PBEsol gives hexagonal Ti₃Co₃Ge₂Si (space group P6̄2m) (-3% [112̄0] uniaxial strain) an electronic density of states near the Fermi level (within about 0.2 eV) of 0.752 states/eV per atom, a maximum site-projected spin moment of 0.000 μB, a strain energy per atom of 8.539 meV per atom and a uniaxial stress σ (positive in tension) of -7.283 GPa.

r²SCAN predicts that orthorhombic Hf₅ZrIn₆ (space group Cmmm) has a product of resistivity and electron mean free path along the least favourable axis of 17.8 ×10⁻¹⁶ Ω m².

HSE06 + spin-orbit coupling gives conduction-band electrons in monoclinic BaWTeO₅F₂ (space group P2₁/c) a maximum power factor per unit relaxation time (PF/τ) at room temperature of 5.9 ×10¹⁰ W/(m K² s), a maximum power factor per unit relaxation time (PF/τ) at 600 K of 6.3 ×10¹⁰ W/(m K² s) and a maximum power factor per unit relaxation time (PF/τ) at 900 K of 8.7 ×10¹⁰ W/(m K² s).

r²SCAN predicts that orthorhombic Y₃ScSi₂C (space group Immm) has a volume per atom of 22 Å³ per atom.

evGW0@r2SCAN predicts that monoclinic Y₅InN₆ (space group P2/m) ((010) plane strained biaxially by +2.4%) has a computed direct band gap of 1.181 eV.

WC predicts that tetragonal Zr₂IrCo (space group P4/mmm) has a magnetic moment per atom of 0.3 μ_B/atom.

r2SCAN+rVV10 gives orthorhombic CsBeAuS₂ (space group Cmme) a Be quadrupolar coupling magnitude of 0.112 MHz, a Be NQR frequency ν_NQR (highest line) of 0.059 MHz, an electric field gradient Vzz at S of 8.26 ×10²¹ V/m², an EFG asymmetry parameter η at the S site of 0.26, a S quadrupolar coupling magnitude of 13.9 MHz and a S NQR frequency ν_NQR (highest line) of 7.00 MHz.

r²SCAN predicts that Hf2Mn2Si2C (space group C2/m) has a carbon 2p occupation number per atom of 3.3 and an EF-referenced center of mass of the occupied C 2p partial DOS of -4.36 eV.

r2SCAN+rVV10 predicts that glassy ZrO₂-Ta₂O₅ (molar ratio 75:25) (remark: a learned potential made the glass) has a density of 6.682 g cm⁻³, an E-modulus of 123.848 GPa, an avg. CN of cations of 6.331, a mean bond distance of 2.085 Å and an energy of formation of -3.393 eV per atom.

SOGGA gives a neutral Te-on-Tl antisite (Te_Tl) (next to 12 Te and 2 Tl) in orthorhombic Tl₂SnTe₅ (space group Fmmm) (32-atom cell, chemical potentials of the pure elements) (remark: doubtful: it includes the strain energy of another functional's geometry) an energy of formation of 1.5 eV.

r²SCAN predicts that a neutral Au vacancy defect (v_Au) in trigonal Au₃Ag₇Al (space group P3) (33-atom cell, chemical potentials of the pure elements) has an energy of formation of 1.0 eV.

r²SCAN gives cubic Rb₆MgF₈ (space group Fm3̄m) an E_form of -3.1 eV per atom.

r²SCAN gives HfZrMnRh (space group P4mm) a Hf 5d partial density of states at the Fermi level per eV per Hf atom of 0.16, a Zr 4d partial density of states at the Fermi level per eV per Zr atom of 0.18, a Mn 3d partial density of states at the Fermi level per eV per Mn atom of 0.16 and a Rh 4d partial density of states at the Fermi level per eV per Rh atom of 0.19.

r²SCAN gives tetragonal Gd₂Sc₂Tl₂O (space group I4/mmm) a DOS at EF with SOC of 0.21 per eV per atom.

r²SCAN predicts that cubic Ba₂CaRuO₆ (space group Fm3̄m) has an unscreened free-electron (Drude) plasma energy of 1.33 eV, an energy of the lowest plasmon mode of 0.69 eV, a width of the transparency window above the plasmon of 0.85 eV, an αs (opaque sample) of 78 %, a daylight transmission at 10 nm thickness of 61 % and a mean imaginary part of the interband dielectric function from 800 to 2500 nm of 0.44.

r2SCAN+rVV10 predicts that monoclinic Ba₂Sr₂Sb₃ (space group C2/m) has an E_form of -1.2 eV per atom.

AM05 gives monoclinic Mg₃Pd₆Ag₂Au (space group C2/m) a computed band gap of 0.0 eV.

HSE06 + spin-orbit coupling predicts that conduction-band electrons in hexagonal Bi₂Ge₃O₉ (space group P6₃/m) has a largest ratio of power factor to scattering time at room temperature with a thermopower of at least 100 μV/K in magnitude of 11 ×10¹⁰ W/(m K² s).

r2SCAN+U+rVV10 gives monoclinic NaTl₂VCl₆ (space group C2/m) a mean atoms-in-molecules (AIM) basin volume for Na of 8.7 Å3, a mean atoms-in-molecules (AIM) basin volume for Tl of 33.2 Å3, a mean atoms-in-molecules (AIM) basin volume for V of 9.2 Å3 and a mean atoms-in-molecules (AIM) basin volume for Cl of 30.2 Å3.

r²SCAN predicts that tetragonal Ca₂PdPt₄Ge₃ (space group P4̄m2) has a plasma energy ħω_p of 3.54 eV, a square root of the mean-square Fermi velocity of 4.65 ×10⁵ m/s, a ρ0λ product of 19.8 ×10⁻¹⁶ Ω m², a ħω_p,min of 2.92 eV, a maximum plasma frequency of 3.81 eV and a resistivity–mean free path product along the best axis of 16.7 ×10⁻¹⁶ Ω m².

PET-OMat-S (machine-learned potential) gives orthorhombic Ta₃NbC₄ (space group Fmm2) an arithmetic mean of the Voigt and Reuss shear moduli of 115.7 GPa, an E_VRH of 303.9 GPa, a ν_VRH of 0.314, an isotropic aggregate VP of 5.913 km s⁻¹, a polycrystalline transverse sound velocity of 3.080 km s⁻¹ and a Debye temperature from elastic constants of 452.8 K.

r²SCAN gives Ti4NbCo5 (space group P4/mmm) (at 3 GPa) a unit-cell parameter a of 2.988 Å, a cell length c of 14.96 Å, a density of 7.195 g cm⁻³, an average nearest-neighbor distance of 2.572 Å, a shortest Co nearest-neighbour distance of 2.546 Å and a longest Co–X distance (X = first-shell neighbor) of 2.988 Å.

r2SCAN with HSE06 band edges predicts that Al vacancy in ScAlO3 perovskite (space group Pnma) has a (+/2-) CTL above the VBM of 1.16 eV, a (+/2-) CTL below the CBM of 5.41 eV, a (2-/3-) CTL above the VBM of 1.62 eV and a (2-/3-) CTL below the CBM of 4.96 eV.

r²SCAN gives tetragonal BeO (space group P4₂/mnm) (under biaxial strain of +4.5% in the (110) plane, other dimensions fixed) an average nearest-neighbor distance of 1.673 Å, a shortest Be nearest-neighbour distance of 1.661 Å and a longest Be–X distance (X = first-shell neighbor) of 1.712 Å.

r2SCAN+rVV10 gives SnGeTeSe (space group Pmn21) (temperature: 300) a κph ∥ c (300 K, BTE, r2SCAN) of 2.01 W/(m K).

r²SCAN gives Ti2RuGe2 (space group P4/mbm) a product of resistivity and electron mean free path along the least favourable axis of 32.7 ×10⁻¹⁶ Ω m².

r2SCAN+rVV10 shifted to the HSE06 gap predicts that C11H8N4O7 (space group P-1) has a long-wavelength refractive index of 1.91, an ε∞ of 3.66, a 589 nm refractive index of 2.07, a zero-frequency electronic birefringence Δn(0) of 0.641, a birefringence value (Δn) at λ = 589 nm of 0.857 and an Abbe number of 5.2.

r²SCAN gives PdCuZnAl (space group P4mm) an electronic density of states near the Fermi level (within about 0.2 eV) of 0.270 states/eV per atom and an average vF of 10.78 10⁵ m/s.

r2SCAN+rVV10 gives the (11-20) surface of PbAl2ZrO6 (space group P-3m1) (5.2 Å film) a computed direct band gap of 2.115 eV.

HSE06 predicts that orthorhombic SbOF₃ (space group Immm) has a computed band gap of 3.8 eV.

HSE06 gives orthorhombic GdYFe₂O₆ (space group Pmc2₁) a magnitude of the largest Gd magnetic moment within atomic spheres of 6.87 μB and a magnitude of the largest Fe magnetic moment within atomic spheres of 3.98 μB.

a learned potential predicts that amorphous Ge15Se63.8S21.2 has a density of 3.598 g cm⁻³, a total atomic number density of 31.837 atoms/nm³ and a mean number of nearest neighbours per atom of 2.303.